Simulation summary

compound & space group & method & result \\
\hline
Pd$_{5}$BaAs$_{2}$ & Immm & r2SCAN meta-GGA & unscreened plasma energy of free electrons 3.16 eV; least unscreened plasma energy over polarisations 2.55 eV; sunlight absorbed by an opaque piece 48 %; daylight through a 10 nm film 33 %; mean interband ε2 from 800 to 2500 nm 25 \\
InCd$_{2}$Au$_{2}$CuY$_{3}$ & Amm2 & r2SCAN meta-GGA & unscreened plasma energy of free electrons 3.97 eV; least unscreened plasma energy over polarisations 2.99 eV; lowest plasmon 11.66 eV; plasmonic quality −ε1/ε2 at 633 nm 0.27; sunlight absorbed by an opaque piece 40 %; daylight through a 10 nm film 28 % \\
AuMg$_{4}$Y & P$\bar{6}$2m & r2SCAN meta-GGA & unscreened plasma energy of free electrons 3.55 eV; least unscreened plasma energy over polarisations 2.90 eV; lowest plasmon 10.61 eV; plasmonic quality −ε1/ε2 at 633 nm 0.54; sunlight absorbed by an opaque piece 31 %; daylight through a 10 nm film 27 % \\
PdCo$_{2}$Te$_{4}$ & Fd$\bar{3}$m & r2SCAN meta-GGA & unscreened plasma energy of free electrons 2.67 eV; lowest plasmon 4.55 eV; width of clear window above plasmon 0.00 eV; sunlight absorbed by an opaque piece 49 %; daylight through a 10 nm film 26 %; mean interband ε2 from 800 to 2500 nm 25 \\
ErNiAl$_{2}$ & Cmcm, orthorhombic & r2SCAN meta-GGA & unscreened plasma energy of free electrons 4.02 eV; least unscreened plasma energy over polarisations 3.17 eV; lowest plasmon 15.24 eV; plasmonic quality −ε1/ε2 at 633 nm 0.10; sunlight absorbed by an opaque piece 43 %; daylight through a 10 nm film 24 % \\
MgRuPdSn & F-43m & r2SCAN meta-GGA & unscreened plasma energy of free electrons 4.69 eV; lowest plasmon 17.45 eV; plasmonic quality −ε1/ε2 at 633 nm 0.25; sunlight absorbed by an opaque piece 45 %; daylight through a 10 nm film 38 %; mean interband ε2 from 800 to 2500 nm 27 \\
Tc$_{2}$ScU & P4/mmm & r2SCAN meta-GGA & unscreened plasma energy of free electrons 4.92 eV; lowest plasmon 14.05 eV; sunlight absorbed by an opaque piece 39 %; daylight through a 10 nm film 11 %; width of hyperbolic range 0.00 eV; mean interband ε2 from 800 to 2500 nm 33 \\
C15 Ni$_{2}$Yb & - & r2SCAN meta-GGA & unscreened plasma energy of free electrons 3.30 eV; lowest plasmon 13.74 eV; plasmonic quality −ε1/ε2 at 633 nm 0.18; sunlight absorbed by an opaque piece 39 %; daylight through a 10 nm film 24 %; mean interband ε2 from 800 to 2500 nm 43 \\
Zn$_{3}$Ag$_{2}$Mg$_{4}$ & P$\bar{3}$m1 & r2SCAN meta-GGA & unscreened plasma energy of free electrons 7.14 eV; least unscreened plasma energy over polarisations 6.27 eV; lowest plasmon 10.71 eV; plasmonic quality −ε1/ε2 at 633 nm 1.0; sunlight absorbed by an opaque piece 20 %; daylight through a 10 nm film 14 % \\
ScRh5Ga4 & P4/mmm & r2SCAN meta-GGA & unscreened plasma energy of free electrons 3.81 eV; least unscreened plasma energy over polarisations 3.15 eV; lowest plasmon 13.41 eV; sunlight absorbed by an opaque piece 47 %; daylight through a 10 nm film 27 %; width of hyperbolic range 0.00 eV \\
Ni$_{5}$LaSi$_{2}$ & Immm & r2SCAN meta-GGA & unscreened plasma energy of free electrons 3.18 eV; least unscreened plasma energy over polarisations 2.56 eV; lowest plasmon 15.52 eV; plasmonic quality −ε1/ε2 at 633 nm 0.37; sunlight absorbed by an opaque piece 39 %; daylight through a 10 nm film 30 % \\
V4W5Mo4 & C2/m & r2SCAN meta-GGA & unscreened plasma energy of free electrons 6.30 eV; least unscreened plasma energy over polarisations 6.16 eV; lowest plasmon 10.91 eV; plasmonic quality −ε1/ε2 at 633 nm 0.05; sunlight absorbed by an opaque piece 35 %; daylight through a 10 nm film 17 % \\
Hf2PdZn16 & R3m & r2SCAN meta-GGA & unscreened plasma energy of free electrons 3.99 eV; lowest plasmon 13.41 eV; sunlight absorbed by an opaque piece 40 %; daylight through a 10 nm film 20 %; width of hyperbolic range 0.00 eV; mean interband ε2 from 800 to 2500 nm 44 \\
AuRhBa$_{2}$ & Amm2 & r2SCAN meta-GGA & unscreened plasma energy of free electrons 1.75 eV; least unscreened plasma energy over polarisations 1.39 eV; lowest plasmon 7.76 eV; sunlight absorbed by an opaque piece 49 %; daylight through a 10 nm film 30 %; width of hyperbolic range 0.00 eV \\
IrNb$_{8}$ & I4/mmm & r2SCAN meta-GGA & unscreened plasma energy of free electrons 5.73 eV; least unscreened plasma energy over polarisations 5.11 eV; lowest plasmon 11.24 eV; plasmonic quality −ε1/ε2 at 633 nm 0.39; sunlight absorbed by an opaque piece 31 %; daylight through a 10 nm film 16 % \\
Ga$_{3}$Fe$_{3}$Mn$_{2}$ & Pmmm & r2SCAN meta-GGA & unscreened plasma energy of free electrons 4.66 eV; least unscreened plasma energy over polarisations 4.00 eV; lowest plasmon 17.37 eV; plasmonic quality −ε1/ε2 at 633 nm 0.03; sunlight absorbed by an opaque piece 40 %; daylight through a 10 nm film 24 % \\
Heusler Fe2CrGa & Fm-3m & r2SCAN meta-GGA & unscreened plasma energy of free electrons 3.37 eV; lowest plasmon 16.40 eV; sunlight absorbed by an opaque piece 41 %; daylight through a 10 nm film 19 %; mean interband ε2 from 800 to 2500 nm 42 \\
AgZrSnS4 & Imma & r2SCAN meta-GGA & unscreened plasma energy of free electrons 2.42 eV; least unscreened plasma energy over polarisations 1.77 eV; lowest plasmon 0.94 eV; width of clear window above plasmon 0.24 eV; sunlight absorbed by an opaque piece 70 %; daylight through a 10 nm film 61 % \\
CuSrBaGe & R3m & r²SCAN+rVV10 & unscreened plasma energy of free electrons 2.63 eV; least unscreened plasma energy over polarisations 1.40 eV; lowest plasmon 9.26 eV; sunlight absorbed by an opaque piece 54 %; daylight through a 10 nm film 45 %; width of hyperbolic range 0.00 eV \\
AgMg$_{11}$Y & C2/m & r2SCAN meta-GGA & unscreened plasma energy of free electrons 4.44 eV; least unscreened plasma energy over polarisations 4.03 eV; lowest plasmon 10.72 eV; plasmonic quality −ε1/ε2 at 633 nm 0.80; sunlight absorbed by an opaque piece 24 %; daylight through a 10 nm film 18 % \\
Ba2Rh3IrGe4 & P-4m2 & r2SCAN meta-GGA & unscreened plasma energy of free electrons 3.10 eV; least unscreened plasma energy over polarisations 2.63 eV; lowest plasmon 12.31 eV; sunlight absorbed by an opaque piece 50 %; daylight through a 10 nm film 32 %; width of hyperbolic range 0.00 eV \\
TbMn$_{2}$Si$_{2}$ & I4/mmm, tetragonal & r2SCAN meta-GGA & unscreened plasma energy of free electrons 2.31 eV; lowest plasmon 17.34 eV; sunlight absorbed by an opaque piece 49 %; daylight through a 10 nm film 27 %; mean interband ε2 from 800 to 2500 nm 26 \\
SnAu$_{6}$Mg$_{5}$ & Cmmm & r2SCAN meta-GGA & unscreened plasma energy of free electrons 6.48 eV; least unscreened plasma energy over polarisations 5.88 eV; plasmonic quality −ε1/ε2 at 633 nm 1.5; sunlight absorbed by an opaque piece 18 %; daylight through a 10 nm film 20 %; width of hyperbolic range 0.00 eV \\
Zr4Ga3Al & Pmm2 & r2SCAN meta-GGA & unscreened plasma energy of free electrons 3.91 eV; least unscreened plasma energy over polarisations 2.85 eV; lowest plasmon 15.76 eV; sunlight absorbed by an opaque piece 49 %; daylight through a 10 nm film 36 %; width of hyperbolic range 0.00 eV \\
ScNi4Au & F-43m & r2SCAN meta-GGA & unscreened plasma energy of free electrons 3.35 eV; lowest plasmon 10.82 eV; plasmonic quality −ε1/ε2 at 633 nm 0.59; sunlight absorbed by an opaque piece 36 %; daylight through a 10 nm film 25 %; mean interband ε2 from 800 to 2500 nm 54 \\
LaZn3Ga4 & P4/mmm & r2SCAN meta-GGA & unscreened plasma energy of free electrons 4.97 eV; least unscreened plasma energy over polarisations 3.42 eV; lowest plasmon 13.34 eV; plasmonic quality −ε1/ε2 at 633 nm 0.09; sunlight absorbed by an opaque piece 33 %; daylight through a 10 nm film 15 % \\
InAu$_{2}$BaGe & P4/nmm & r2SCAN meta-GGA & unscreened plasma energy of free electrons 4.65 eV; least unscreened plasma energy over polarisations 4.24 eV; lowest plasmon 11.27 eV; plasmonic quality −ε1/ε2 at 633 nm 0.11; sunlight absorbed by an opaque piece 40 %; daylight through a 10 nm film 28 % \\
Mg3Ru5P4 & Pm & r2SCAN meta-GGA & unscreened plasma energy of free electrons 2.32 eV; least unscreened plasma energy over polarisations 1.87 eV; lowest plasmon 21.46 eV; sunlight absorbed by an opaque piece 48 %; daylight through a 10 nm film 23 %; width of hyperbolic range 0.00 eV \\
Sc$_{6}$C$_{2}$AsSe$_{3}$ & C2/m & r2SCAN meta-GGA & unscreened plasma energy of free electrons 2.84 eV; least unscreened plasma energy over polarisations 2.31 eV; lowest plasmon 0.92 eV; width of clear window above plasmon 0.11 eV; sunlight absorbed by an opaque piece 65 %; daylight through a 10 nm film 36 % \\
TiW4Cr & C2/m & r2SCAN meta-GGA & unscreened plasma energy of free electrons 5.28 eV; least unscreened plasma energy over polarisations 5.09 eV; lowest plasmon 16.06 eV; sunlight absorbed by an opaque piece 37 %; daylight through a 10 nm film 16 %; width of hyperbolic range 0.00 eV \\
Zn$_{2}$CaSi$_{2}$ & I4/mmm & r2SCAN meta-GGA & unscreened plasma energy of free electrons 4.17 eV; least unscreened plasma energy over polarisations 3.50 eV; lowest plasmon 14.45 eV; sunlight absorbed by an opaque piece 50 %; daylight through a 10 nm film 18 %; width of hyperbolic range 0.01 eV \\
PdNiSrGe$_{2}$ & I$\bar{4}$m2 & r2SCAN meta-GGA & unscreened plasma energy of free electrons 5.22 eV; least unscreened plasma energy over polarisations 5.11 eV; lowest plasmon 13.98 eV; plasmonic quality −ε1/ε2 at 633 nm 0.09; sunlight absorbed by an opaque piece 43 %; daylight through a 10 nm film 42 % \\